DFT results

Cs2PSe5 (P-1, no. 2), p-type carriers / r2SCAN + SOC / Seebeck coefficient at 600 K and a carrier concentration of 1e+18 cm⁻³ 693 uV/K / Seebeck coefficient at 600 K and a carrier concentration of 1e+19 cm⁻³ 495 uV/K / Seebeck coefficient at 600 K and a carrier concentration of 1e+20 cm⁻³ 297 uV/K / Seebeck coefficient at 600 K and a carrier concentration of 1e+21 cm⁻³ 107 uV/K
KYW2O8 (C2/c), holes / HSE06 + SOC (remark: The holes are so heavy that they may hop rather than move in bands, which the calculation assumes) / Seebeck coefficient at 600 K and a carrier concentration of 1e+18 cm⁻³ 800 uV/K / Seebeck coefficient at 600 K and a carrier concentration of 1e+19 cm⁻³ 602 uV/K / Seebeck coefficient at 600 K and a carrier concentration of 1e+20 cm⁻³ 403 uV/K / Seebeck coefficient at 600 K and a carrier concentration of 1e+21 cm⁻³ 206 uV/K
C10H14B2CdCl4N2O4 (P-1, no. 2), conduction electrons / r2SCAN + SOC (remark: The electrons are so heavy that they may hop rather than move in bands, which the calculation assumes) / Seebeck coefficient at 600 K and a carrier concentration of 1e+18 cm⁻³ -708 uV/K / Seebeck coefficient at 600 K and a carrier concentration of 1e+19 cm⁻³ -510 uV/K / Seebeck coefficient at 600 K and a carrier concentration of 1e+20 cm⁻³ -312 uV/K / Seebeck coefficient at 600 K and a carrier concentration of 1e+21 cm⁻³ -119 uV/K
CaAl2Si2-type BaMg2As2 (P-3m1, no. 164), p-type carriers / r2SCAN + SOC / Seebeck coefficient at 600 K and a carrier concentration of 1e+18 cm⁻³ 610 uV/K / Seebeck coefficient at 600 K and a carrier concentration of 1e+19 cm⁻³ 413 uV/K / Seebeck coefficient at 600 K and a carrier concentration of 1e+20 cm⁻³ 228 uV/K / Seebeck coefficient at 600 K and a carrier concentration of 1e+21 cm⁻³ 100 uV/K
BaTiO3 (barium titanate) (Amm2, no. 38), p-type carriers / HSE06 + SOC / Seebeck coefficient at 600 K and a carrier concentration of 1e+18 cm⁻³ 779 uV/K / Seebeck coefficient at 600 K and a carrier concentration of 1e+19 cm⁻³ 580 uV/K / Seebeck coefficient at 600 K and a carrier concentration of 1e+20 cm⁻³ 383 uV/K / Seebeck coefficient at 600 K and a carrier concentration of 1e+21 cm⁻³ 190 uV/K
Ba3YRhO6 (R-3c, no. 167), p-type carriers / r2SCAN + SOC (remark: The holes are so heavy that they may hop rather than move in bands, which the calculation assumes) / Seebeck coefficient at 600 K and a carrier concentration of 1e+18 cm⁻³ 834 uV/K / Seebeck coefficient at 600 K and a carrier concentration of 1e+19 cm⁻³ 636 uV/K / Seebeck coefficient at 600 K and a carrier concentration of 1e+20 cm⁻³ 438 uV/K / Seebeck coefficient at 600 K and a carrier concentration of 1e+21 cm⁻³ 239 uV/K
BaYGe4N7 (P63mc, no. 186), conduction electrons / r2SCAN + SOC / Seebeck coefficient at 600 K and a carrier concentration of 1e+18 cm⁻³ -414 uV/K / Seebeck coefficient at 600 K and a carrier concentration of 1e+19 cm⁻³ -223 uV/K / Seebeck coefficient at 600 K and a carrier concentration of 1e+20 cm⁻³ -77 uV/K
β-copper(I) iodide (P-3m1, no. 164), p-type carriers / r2SCAN + SOC / Seebeck coefficient at 600 K and a carrier concentration of 1e+18 cm⁻³ 601 uV/K / Seebeck coefficient at 600 K and a carrier concentration of 1e+19 cm⁻³ 404 uV/K / Seebeck coefficient at 600 K and a carrier concentration of 1e+20 cm⁻³ 224 uV/K / Seebeck coefficient at 600 K and a carrier concentration of 1e+21 cm⁻³ 112 uV/K
Sr2Cu2S3 (C2/m, no. 12), conduction electrons / HSE06 + SOC / Seebeck coefficient at 600 K and a carrier concentration of 1e+18 cm⁻³ -565 uV/K / Seebeck coefficient at 600 K and a carrier concentration of 1e+19 cm⁻³ -368 uV/K / Seebeck coefficient at 600 K and a carrier concentration of 1e+20 cm⁻³ -183 uV/K / Seebeck coefficient at 600 K and a carrier concentration of 1e+21 cm⁻³ -47 uV/K
YSbSe3 (P21/m, no. 11), conduction electrons / HSE06 + SOC / Seebeck coefficient at 600 K and a carrier concentration of 1e+18 cm⁻³ -553 uV/K / Seebeck coefficient at 600 K and a carrier concentration of 1e+19 cm⁻³ -355 uV/K / Seebeck coefficient at 600 K and a carrier concentration of 1e+20 cm⁻³ -163 uV/K / Seebeck coefficient at 600 K and a carrier concentration of 1e+21 cm⁻³ -42 uV/K
Ag3NbS4 (P-43m, no. 215), conduction electrons / HSE06 + SOC / Seebeck coefficient at 600 K and a carrier concentration of 1e+18 cm⁻³ -715 uV/K / Seebeck coefficient at 600 K and a carrier concentration of 1e+19 cm⁻³ -517 uV/K / Seebeck coefficient at 600 K and a carrier concentration of 1e+20 cm⁻³ -320 uV/K / Seebeck coefficient at 600 K and a carrier concentration of 1e+21 cm⁻³ -133 uV/K
α-magnesium sesquicarbide, conduction electrons / HSE06 + SOC / Seebeck coefficient at 600 K and a carrier concentration of 1e+18 cm⁻³ -573 uV/K / Seebeck coefficient at 600 K and a carrier concentration of 1e+19 cm⁻³ -376 uV/K / Seebeck coefficient at 600 K and a carrier concentration of 1e+20 cm⁻³ -188 uV/K / Seebeck coefficient at 600 K and a carrier concentration of 1e+21 cm⁻³ -56 uV/K
Cu4HfTe4 (I-42m, no. 121), p-type carriers / HSE06 + SOC / Seebeck coefficient at 600 K and a carrier concentration of 1e+18 cm⁻³ 653 uV/K / Seebeck coefficient at 600 K and a carrier concentration of 1e+19 cm⁻³ 456 uV/K / Seebeck coefficient at 600 K and a carrier concentration of 1e+20 cm⁻³ 275 uV/K / Seebeck coefficient at 600 K and a carrier concentration of 1e+21 cm⁻³ 129 uV/K
Mg3HgSe4 (Pmn21), holes / r2SCAN + SOC / Seebeck coefficient at 600 K and a carrier concentration of 1e+18 cm⁻³ 671 uV/K / Seebeck coefficient at 600 K and a carrier concentration of 1e+19 cm⁻³ 473 uV/K / Seebeck coefficient at 600 K and a carrier concentration of 1e+20 cm⁻³ 279 uV/K / Seebeck coefficient at 600 K and a carrier concentration of 1e+21 cm⁻³ 110 uV/K
Bi6HfO8(PO4)2 (C2, no. 5), p-type carriers / r2SCAN + SOC / Seebeck coefficient at 600 K and a carrier concentration of 1e+18 cm⁻³ 777 uV/K / Seebeck coefficient at 600 K and a carrier concentration of 1e+19 cm⁻³ 579 uV/K / Seebeck coefficient at 600 K and a carrier concentration of 1e+20 cm⁻³ 380 uV/K / Seebeck coefficient at 600 K and a carrier concentration of 1e+21 cm⁻³ 182 uV/K
SnWO4 (tin tungstate) (P21/c, no. 14), p-type carriers / r2SCAN + SOC / Seebeck coefficient at 600 K and a carrier concentration of 1e+18 cm⁻³ 720 uV/K / Seebeck coefficient at 600 K and a carrier concentration of 1e+19 cm⁻³ 522 uV/K / Seebeck coefficient at 600 K and a carrier concentration of 1e+20 cm⁻³ 323 uV/K / Seebeck coefficient at 600 K and a carrier concentration of 1e+21 cm⁻³ 130 uV/K
ordered Mg0.2Cd0.8S (I-4, no. 82), p-type carriers / r2SCAN + SOC / Seebeck coefficient at 600 K and a carrier concentration of 1e+18 cm⁻³ 715 uV/K / Seebeck coefficient at 600 K and a carrier concentration of 1e+19 cm⁻³ 517 uV/K / Seebeck coefficient at 600 K and a carrier concentration of 1e+20 cm⁻³ 321 uV/K / Seebeck coefficient at 600 K and a carrier concentration of 1e+21 cm⁻³ 140 uV/K
Na2OsO4 (P-62m, no. 189), conduction electrons / HSE06 + SOC (remark: The electrons are so heavy that they may hop rather than move in bands, which the calculation assumes) / Seebeck coefficient at 600 K and a carrier concentration of 1e+18 cm⁻³ -850 uV/K / Seebeck coefficient at 600 K and a carrier concentration of 1e+19 cm⁻³ -652 uV/K / Seebeck coefficient at 600 K and a carrier concentration of 1e+20 cm⁻³ -454 uV/K / Seebeck coefficient at 600 K and a carrier concentration of 1e+21 cm⁻³ -257 uV/K
NdOBr (neodymium oxybromide) (P4/nmm, no. 129), p-type carriers / r2SCAN + SOC / Seebeck coefficient at 600 K and a carrier concentration of 1e+18 cm⁻³ 710 uV/K / Seebeck coefficient at 600 K and a carrier concentration of 1e+19 cm⁻³ 512 uV/K / Seebeck coefficient at 600 K and a carrier concentration of 1e+20 cm⁻³ 316 uV/K / Seebeck coefficient at 600 K and a carrier concentration of 1e+21 cm⁻³ 136 uV/K
Ba2SiSe3S (P21/m), electrons / r2SCAN + SOC / Seebeck coefficient at 600 K and a carrier concentration of 1e+18 cm⁻³ -631 uV/K / Seebeck coefficient at 600 K and a carrier concentration of 1e+19 cm⁻³ -433 uV/K / Seebeck coefficient at 600 K and a carrier concentration of 1e+20 cm⁻³ -241 uV/K / Seebeck coefficient at 600 K and a carrier concentration of 1e+21 cm⁻³ -96 uV/K
Hg(IO3)2 (mercuric iodate) (P21, no. 4), conduction electrons / HSE06 + SOC / Seebeck coefficient at 600 K and a carrier concentration of 1e+18 cm⁻³ -670 uV/K / Seebeck coefficient at 600 K and a carrier concentration of 1e+19 cm⁻³ -472 uV/K / Seebeck coefficient at 600 K and a carrier concentration of 1e+20 cm⁻³ -278 uV/K / Seebeck coefficient at 600 K and a carrier concentration of 1e+21 cm⁻³ -108 uV/K
Tl4GeS4 (Cc, no. 9), p-type carriers / r2SCAN + SOC / Seebeck coefficient at 600 K and a carrier concentration of 1e+18 cm⁻³ 716 uV/K / Seebeck coefficient at 600 K and a carrier concentration of 1e+19 cm⁻³ 518 uV/K / Seebeck coefficient at 600 K and a carrier concentration of 1e+20 cm⁻³ 318 uV/K / Seebeck coefficient at 600 K and a carrier concentration of 1e+21 cm⁻³ 115 uV/K
rock-salt calcium oxide (Fm-3m, no. 225), conduction electrons / HSE06 + SOC / Seebeck coefficient at 600 K and a carrier concentration of 1e+18 cm⁻³ -615 uV/K / Seebeck coefficient at 600 K and a carrier concentration of 1e+19 cm⁻³ -418 uV/K / Seebeck coefficient at 600 K and a carrier concentration of 1e+20 cm⁻³ -226 uV/K / Seebeck coefficient at 600 K and a carrier concentration of 1e+21 cm⁻³ -75 uV/K
Ti3Ni4Sb4 (I-42m, no. 121), conduction electrons / r2SCAN + SOC (remark: The undoped crystal's own electrons and holes change the coefficient by 10 μV/K or more up to 10¹⁸ per cm³ at 600 K and up to 10¹⁹ at 900 K, and the second set's often at heavier doping and lower temperature too. Those values hang on the gap, and on giving electrons and holes the same relaxation time. HSE06 gives these bands a gap of 0.81 eV) / Seebeck coefficient at 600 K and a carrier concentration of 1e+18 cm⁻³ -545 uV/K / Seebeck coefficient at 600 K and a carrier concentration of 1e+19 cm⁻³ -490 uV/K / Seebeck coefficient at 600 K and a carrier concentration of 1e+20 cm⁻³ -298 uV/K / Seebeck coefficient at 600 K and a carrier concentration of 1e+21 cm⁻³ -132 uV/K
Ba2Ag2SbP (P-6m2, no. 187), conduction electrons / r2SCAN + SOC (remark: The undoped crystal's own electrons and holes change the coefficient by 10 μV/K or more up to 10¹⁸ per cm³ at 300 K, up to 10²⁰ at 600 K and up to 10²⁰ at 900 K, and the second set's often at heavier doping and lower temperature too. Those values, of which some even have their sign reversed, hang on the gap, and on giving electrons and holes the same relaxation time. r2SCAN usually makes a gap too narrow. HSE06 gives these bands a gap of 0.38 eV) / Seebeck coefficient at 600 K and a carrier concentration of 1e+18 cm⁻³ -7 uV/K / Seebeck coefficient at 600 K and a carrier concentration of 1e+19 cm⁻³ -132 uV/K / Seebeck coefficient at 600 K and a carrier concentration of 1e+20 cm⁻³ -237 uV/K / Seebeck coefficient at 600 K and a carrier concentration of 1e+21 cm⁻³ -113 uV/K
BiScSe3 (R3m, no. 160), conduction electrons / r2SCAN + SOC (remark: The undoped crystal's own electrons and holes change the coefficient by 10 μV/K or more up to 10¹⁸ per cm³ at 600 K and up to 10¹⁹ at 900 K, and the second set's often at heavier doping and lower temperature too. Those values hang on the gap, and on giving electrons and holes the same relaxation time. r2SCAN usually makes a gap too narrow. HSE06 gives these bands a gap of 0.65 eV) / Seebeck coefficient at 600 K and a carrier concentration of 1e+18 cm⁻³ -450 uV/K / Seebeck coefficient at 600 K and a carrier concentration of 1e+19 cm⁻³ -304 uV/K / Seebeck coefficient at 600 K and a carrier concentration of 1e+20 cm⁻³ -142 uV/K / Seebeck coefficient at 600 K and a carrier concentration of 1e+21 cm⁻³ -31 uV/K
TlAlF4 (thallium tetrafluoroaluminate) (C2/c, no. 15), p-type carriers / HSE06 + SOC (remark: The holes are so heavy that they may hop rather than move in bands, which the calculation assumes) / Seebeck coefficient at 600 K and a carrier concentration of 1e+18 cm⁻³ 843 uV/K / Seebeck coefficient at 600 K and a carrier concentration of 1e+19 cm⁻³ 645 uV/K / Seebeck coefficient at 600 K and a carrier concentration of 1e+20 cm⁻³ 446 uV/K / Seebeck coefficient at 600 K and a carrier concentration of 1e+21 cm⁻³ 245 uV/K
trigonal strontium digermanide, p-type carriers / r2SCAN + SOC (remark: The undoped crystal's own electrons and holes change the coefficient by 10 μV/K or more up to 10²⁰ per cm³ at 300 K, up to 10²⁰ at 600 K and up to 10²⁰ at 900 K, and the second set's often at heavier doping and lower temperature too. Those values, of which some even have their sign reversed, hang on the overlap, and on giving electrons and holes the same relaxation time. r2SCAN can close a real gap. HSE06 gives these bands no gap) / Seebeck coefficient at 600 K and a carrier concentration of 1e+18 cm⁻³ -31 uV/K / Seebeck coefficient at 600 K and a carrier concentration of 1e+19 cm⁻³ -30 uV/K / Seebeck coefficient at 600 K and a carrier concentration of 1e+20 cm⁻³ -20 uV/K / Seebeck coefficient at 600 K and a carrier concentration of 1e+21 cm⁻³ 21 uV/K
YWN3 (Ama2), electrons / HSE06 + SOC / Seebeck coefficient at 600 K and a carrier concentration of 1e+18 cm⁻³ -612 uV/K / Seebeck coefficient at 600 K and a carrier concentration of 1e+19 cm⁻³ -413 uV/K / Seebeck coefficient at 600 K and a carrier concentration of 1e+20 cm⁻³ -218 uV/K / Seebeck coefficient at 600 K and a carrier concentration of 1e+21 cm⁻³ -50 uV/K
alpha-triphosphorus pentanitride (C2/c, no. 15), conduction electrons / HSE06 + SOC / Seebeck coefficient at 600 K and a carrier concentration of 1e+18 cm⁻³ -686 uV/K / Seebeck coefficient at 600 K and a carrier concentration of 1e+19 cm⁻³ -488 uV/K / Seebeck coefficient at 600 K and a carrier concentration of 1e+20 cm⁻³ -291 uV/K
MgNi3B2 (P6422, no. 181), conduction electrons / r2SCAN + SOC (remark: The undoped crystal's own electrons and holes change the coefficient by 10 μV/K or more up to 10²¹ per cm³ at 300 K, up to 10²¹ at 600 K and up to 10²¹ at 900 K, and the second set's often at heavier doping and lower temperature too. Those values, of which some even have their sign reversed, hang on the overlap, and on giving electrons and holes the same relaxation time. r2SCAN can close a real gap) / Seebeck coefficient at 600 K and a carrier concentration of 1e+18 cm⁻³ 35 uV/K / Seebeck coefficient at 600 K and a carrier concentration of 1e+19 cm⁻³ 34 uV/K / Seebeck coefficient at 600 K and a carrier concentration of 1e+20 cm⁻³ 32 uV/K / Seebeck coefficient at 600 K and a carrier concentration of 1e+21 cm⁻³ 9 uV/K
HgGa2Se2 (R-3m, no. 166), p-type carriers / r2SCAN + SOC / Seebeck coefficient at 600 K and a carrier concentration of 1e+18 cm⁻³ 560 uV/K / Seebeck coefficient at 600 K and a carrier concentration of 1e+19 cm⁻³ 362 uV/K / Seebeck coefficient at 600 K and a carrier concentration of 1e+20 cm⁻³ 176 uV/K / Seebeck coefficient at 600 K and a carrier concentration of 1e+21 cm⁻³ 62 uV/K